With HSE, we obtain for HoNi3B2 (P6/mmm) (remark: not the ground state) a total magnetic moment of 5.08 μB per formula unit.

Calculations on orthorhombic ScAmO3 (scandium americium oxide) (Pnma, orthorhombic) with r²SCAN yield a total spin moment per formula unit of 6.0 μB.